Calculations on Rb₂PbHgF₆ (Fm-3m) with DFT (r2SCAN) yield an energy above the convex hull of 35 meV/atom, a cohesive energy Ec of 3.41 eV atom⁻¹, a D_calc of 5.67 g/cm^3 and a formation energy per atom including spin-orbit coupling of -2.363 eV atom⁻¹.